First-principles data

Calculations on cubic RbKNaP [No. 216] with MACE-MPA-0 (machine-learned potential) yield a cell volume V (Z = 4) of 450.9 Å³.